DFT results

Ti (Im-3m); LDA (remark: doubtful); unit cell volume (2 atoms): 31.73 Å³
orthorhombic Hf4 In1 Sn1 (#65); PBEsol; cell volume: 253.9 Å³; number of atoms in the cell: 12
Ba7Mo4O19 (C2/m); HSE06; conventional cell volume: 889.2 Å³; number of formula units Z: 2
tetragonal Cl4 Cs2 Zn1 (#139); r2SCAN; unit cell volume (14 atoms): 435.9 Å³